First-principles data

At the PBEsol level, O4VY (I41/amd, no. 141) shows a unit cell volume of 314.4 Å³ and a number of formula units Z of 4.

At the PBE level, Zr3S4 (Cmmm) shows a cell volume V (14 atoms) of 275.5 Å³.